DFT results

crystal; symmetry; method; remark; magnetic moment [μB/formula unit]
ThCr2Si2-type Ru2BaAs2; -; r2SCAN meta-GGA; -; 0.00
ZnCs3H5; I4/mcm; r2SCAN meta-GGA; -; 0.00
Os2TaSc; Fm-3m; DFT (PBEsol); -; 0.00
CrTaC2; P4/mmm; rSCAN; another spin order may be lower; 2.48
Ba7Mn8V2O10F23; Cmmm; r²SCAN+U; -; 17.0
orthorhombic zinc monoarsenide; -; HSE06 hybrid DFT; -; 0.00
GdBGeO5; P31; PBE+U; another spin order may be lower; 7.00
SnGa2CaN4; I-42m; r2SCAN meta-GGA; -; 0.00
Ba7Pd2Ag2; Imm2; r2SCAN meta-GGA; -; 0.8
K2CoVO5H; P21; r²SCAN+U; -; 0.00
MnFe5Sn2; Amm2; r2SCAN meta-GGA; another spin order may be lower; 15.33
Cd7PtMg8Si16P32; P-4; r²SCANh; -; 0.00
ZnNaP; P4/nmm; DFT (PBE); -; 0.00
NiLaBaTe3; Cmcm; r²SCAN+rVV10; -; 0.00
Mg3Sc; Amm2; r2SCAN meta-GGA; -; 0.00
mercury(IV) fluoride; Cmce; r2SCAN meta-GGA; -; 0.00